Calculated properties

BaMoH6 in R-3m by PBEsol (remark: another spin order may be lower) -> total magnetic moment 2.27 μB/formula unit
Ba2ZnIn3 in Cm by r2SCAN+rVV10 -> net magnetic moment 0.00 μB/formula unit
warwickite MgScBO4 by r²SCAN -> magnetic moment 0.00 μB per formula unit
MnGa3 in P42/mnm by r²SCAN -> magnetic moment 0.00 μB per formula unit
C15 CaNi2 in Fd-3m by r²SCAN (remark: the magnetic order is undecided) -> net moment per formula unit 0.4 μB
NiRuO2(OH)2 in Fdd2 by r2SCAN+U -> net moment m per formula unit 0.00 μ_B
Li2CuO2 in Immm by HSEsol (remark: other calculations of this phase find no net moment) -> magnetic moment 1.0 μB per formula unit
CdCoV2O7 in Ima2 by r²SCAN -> total magnetic moment per formula unit 0.00 μB
ScHfGe4 in Amm2 by r²SCAN -> magnetic moment 0.00 μB/formula unit
Sr4CoFeN4 in Amm2 by r²SCAN -> total magnetic moment per formula unit 0.00 μB
PoO2 in Fm-3m by B3LYP -> net moment m per formula unit 0.00 μ_B
LaPt6B2 in R-3m by r²SCAN -> magnetic moment 0.00 μB per formula unit